DFT results

Calculations on ZrTeSe4 [C2/m] with PET-OMat-S+D3(BJ) (machine-learned potential) yield a conventional cell volume of 310.5 Å³ and a number of formula units Z of 2.
With DFT-PBEsol, we obtain for Zn3Cd2In2S8 [F222] a conventional cell volume of 1353 Å³, a number of formula units Z of 4 and a volume per atom of 22.55 Å³.
Calculations on Sb [Pm-3m] with DFT-PBEsol yield a conventional cell volume (1 atom) of 28.79 Å³ and a volume per atom of 28.79 Å³.
Calculations on CdNiC2O6 [R-3] with DFT-r2SCAN yield a conventional cell volume (hexagonal axes) of 304.0 Å³ and a number of formula units Z of 3.
With RPBE, we obtain for 3R-cuprous aluminate a conventional cell volume (hexagonal axes) of 126.5 Å³, a number of formula units Z of 3 and a volume per atom of 10.54 Å³.
With r2SCAN+D3(BJ), we obtain for GaBN2 [Pmm2] a conventional cell volume (Z = 4) of 189.2 Å³ and a volume per atom of 11.83 Å³.
Calculations on Ag2BaHg2O4 [P4/nbm] with DFT-PBE yield a conventional cell volume (18 atoms) of 344.7 Å³.
Calculations on TaNiSi2 [Pmn21] with DFT-PBE yield a conventional cell volume (8 atoms) of 107.7 Å³ and a volume per atom of 13.47 Å³.
With r2SCAN+rVV10+SOC, we obtain for AgCd2AlS4 [I-42m] a conventional cell volume (Z = 2) of 367.0 Å³ and a volume per atom of 22.93 Å³.
Calculations on In4GaTe3Se2 [R-3m] with DFT-r2SCAN yield a conventional cell volume (hexagonal axes) of 816.9 Å³ and a number of formula units Z of 3.
Calculations on InGa3Al3P7 [R3m] with DFT (LDA) yield a conventional cell volume (hexagonal axes, Z = 3) of 862.9 Å³.
Calculations on Ruddlesden–Popper bilayer strontium ruthenate [I4/mmm] with MACE-MPA-0 (machine-learned potential) yield a conventional cell volume (Z = 2) of 324.1 Å³.